monoclinic HfZr₂TiN₄ (space group C2, no. 5) by r2SCAN meta-GGA -> unit cell volume 364.2 Å³, number of atoms in the cell 32
trigonal VWP₂ (space group P3̄m1, no. 164) by HSEsol -> unit cell volume 52.99 Å³, number of atoms in the cell 4, volume per atom 13.25 Å³
monoclinic TaRu₂Pt (space group C2/m, no. 12) by MACE-MPA-0 (machine-learned potential) -> unit cell volume (8 atoms) 121.3 Å³
spinel ZnCr2S4 (space group Fd-3m) by DFT (PBE) -> unit cell volume (56 atoms) 1004 Å³, volume per atom 17.92 Å³
orthorhombic BaMgF₄ (space group Cmcm, no. 63) by DFT (PBEsol) -> unit cell volume 341.1 Å³, number of atoms in the cell 24, volume per atom 14.21 Å³
Ba2CoZnN (space group P4/mmm) by HISS+SOC -> unit cell volume 117.7 Å³, number of formula units Z 1
rhombohedral CaSiO₃ (space group R3̄c, no. 167) by r2SCAN meta-GGA -> unit cell volume (hexagonal axes, 30 atoms) 414.3 Å³, volume per atom 13.81 Å³
monoclinic Ni₃Cu₂Ga (space group P2/m, no. 10) by DFT (PBEsol) -> unit cell volume 66.50 Å³, number of formula units Z 1
monoclinic Pt₂GeSi (space group P2₁/m, no. 11) by PET-OMat-S (machine-learned potential) -> unit cell volume 128.8 Å³, number of formula units Z 2, volume per atom 16.10 Å³
orthorhombic Ca₂LaPt₂PdGe₃ (space group Amm2, no. 38) by HSE06 hybrid DFT -> unit cell volume 364.3 Å³, number of atoms in the cell 18
trigonal Ta₂CSeTe (space group P3m1, no. 156) by r2SCAN+D3(BJ) -> unit cell volume (5 atoms) 91.51 Å³
orthorhombic InGaAl₂P₄ (space group Pmn2₁, no. 31) by r2SCAN meta-GGA -> unit cell volume 345.8 Å³, number of atoms in the cell 16
tetragonal Sr₄As₂O (space group I4/mmm, no. 139) by r2SCAN meta-GGA -> unit cell volume 384.3 Å³, number of formula units Z 2, volume per atom 27.45 Å³
tetragonal TaZrCrRu (space group P4mm, no. 99) by MACE-MPA-0 (machine-learned potential) -> unit cell volume (Z = 1) 65.00 Å³, volume per atom 16.25 Å³
tetragonal Na₂CdGeS₄ (space group I4̄, no. 82) by r2SCAN+rVV10 -> unit cell volume 387.0 Å³, number of formula units Z 2
kotulskite (PdTe) (space group P63/mmc) by r2SCAN meta-GGA -> unit cell volume (Z = 2) 87.04 Å³
trigonal ZnCd₅O₆ (space group P31m, no. 157) by r2SCAN+SOC -> unit cell volume 185.0 Å³, number of atoms in the cell 12
CsCl-type PdMg (space group Pm3̄m, no. 221) by r2SCAN meta-GGA -> unit cell volume (2 atoms) 31.46 Å³
orthorhombic YNbO₄ (space group Pmn2₁, no. 31) by DFT (PBE) -> unit cell volume 158.1 Å³, number of formula units Z 2
Cu4CdHgI8 (space group Amm2) by GFN1-xTB (tight binding) -> unit cell volume 929.8 Å³, number of formula units Z 2
LiAuSe2 (space group C2/c) by r2SCAN+rVV10 -> unit cell volume 328.8 Å³, number of atoms in the cell 16, volume per atom 20.55 Å³
cubic Mn₂Ta₂O₇ (space group Fd3̄m, no. 227) by DFT (PBEsol) (remark: not the ground state) -> unit cell volume 1066 Å³, number of atoms in the cell 88, volume per atom 12.12 Å³
monoclinic RbKTl₂Br₄ (space group P2/m, no. 10) by r2SCAN+SOC -> unit cell volume (8 atoms) 304.1 Å³
orthorhombic Zr₃NiIr₂Zn₂Al (space group Amm2, no. 38) by r2SCAN meta-GGA -> unit cell volume 298.6 Å³, number of atoms in the cell 18